compound; symmetry; method; electronic dielectric constant; vibrational part of the static dielectric constant; refractive index n; birefringence magnitude; sub-bandgap reflectance; electronic polarizability αe [Å³ per formula unit]; experiment
14H-carborundum; P3m1, No. 156; DFT (r2SCAN); 6.60; 3.31; 2.57; 0.034; 0.193; 3.21; "SiC (moissanite, P63mc): refractive index = 2.67; SiC (phase not stated): electronic permittivity = 6.7 (table mostly at 300 K), size of the birefringence = 0.043 (single crystal, at 589 nm)"